Calculated properties

monoclinic Cs3Nd2SmS6 [No. 12] by r²SCAN+rVV10 -> volume 30.6 Å3/atom